DFT results

r2SCAN predicts that Mn6ZrGe5Sb (space group P-6m2) has a formation energy of -0.2 eV/atom. r²SCAN+D3(BJ) predicts that carbon diselenide (space group P42/mnm) (at 3 GPa) has a mass per unit volume of 3.922 g/cm³, a mean nearest-neighbor separation of 1.687 angstrom, a shortest C nearest-neighbour distance of 1.687 angstrom and a longest C–neighbour distance in the first coordination sphere of 1.687 angstrom.